Calculated properties

TiFe₂Al (#225)
functional: PET-OMat-S (machine-learned potential)
unit-cell volume (Z = 4): 197.4 Å³

MnFeIn₂O₆ (#62)
functional: r2SCAN+U+rVV10
cell volume V (40 atoms): 465.6 Å³

Ti₂Ta₂N₃ (#139)
functional: PBEsol
volume of the conventional unit cell: 154.7 Å³
number of formula units Z: 2

Ruddlesden–Popper Li₂SrTa₂O₇ (#139)
functional: r2SCAN
unit cell volume: 285.2 Å³
number of formula units Z: 2